Compound; Symmetry; Method; Calculated band gap E_g [eV]
sodium indium gallium bromide Na₂InGaBr₄; P2/m, monoclinic; HSE06 hybrid DFT; 3.01